Calculated properties

zinc-blende InAs in F-43m, Ir on In's site; r2SCAN+rVV10 with HSE06 band edges; unpaired electron count at charge +2 0.00; unpaired electron count at charge +1 1; unpaired electron count at charge 0 0.00
trigonal Ge3 Se1 Te2 in P3m1, (10-10) surface, GeTe-terminated, with GeTe beneath, from the bulk band edges; r2SCAN+rVV10; conduction band minimum below the vacuum level 4.09 eV
monoclinic intermetallic YNi2Sn2 in C2/m; r²SCAN; mean imaginary part of the interband dielectric function from 800 to 2500 nm 24
triclinic Ba9 Ca3 Fe8 La4 O30 in P1; r2SCAN+U; n-type DOS effective mass 6.0 m_0; effective conduction band density of states (300 K) 3.7e+20 per cm³; energy distance to the next-lowest conduction band with the same spin orientation 0.01 eV; separation between Ec↑ and Ec↓ 0.17 eV; hole mass 6.9 m_0; hole density-of-states effective mass 2.7 m_0
MoWIrCo in P4/mmm, 2 + 2 superlattice; r²SCAN; density of states within about 0.4 eV of the Fermi energy 0.577 states/eV per atom
tetragonal barium tantalum oxide Ba3Ta2O8 in I41/a; r²SCAN; G 38 GPa; elastic modulus 101 GPa
triclinic Hf2 N2 O1 in P1; r2SCAN shifted to the HSE06 gap; n(0) 2.48; high-frequency dielectric constant 6.15; refractive index at 589 nm 2.58; birefringence Δn at long wavelengths 0.029; optical anisotropy Δn (589 nm) 0.033; Abbe coefficient 20
cubic intermetallic ScRhNiZn in F-43m; vdW-DF-cx; V/N 14.0 A^3/atom
trigonal lead copper nickel fluoride PbCuNiF6 in P-31c; HSE; calculated E_gap 4.03 eV
α-K2Te2; r2SCAN+rVV10; heat of formation -0.99 eV/atom
MgInSc2Ni in Cmcm; r²SCAN; heat of formation -0.38 eV/atom
Rb2CuCl4·2H2O in P42/mnm; r2SCAN+U; m(Cu) 0.70 Bohr magnetons